{"compound": "Ge2P2S6", "space_group": "P21/c", "method": "r²SCAN", "electrons per atom (filled shells, Ge 4s)": 1.9, "band centre from the valence band top (filled shells, Ge 4s) [eV]": -6.05, "electrons per atom (filled shells, Ge 4p)": 1.8, "electrons per atom (filled shells, P 3p)": 2.9, "electrons per atom (filled shells, S 3p)": 4.5, "band centre from the valence band top (filled shells, S 3p) [eV]": -2.61}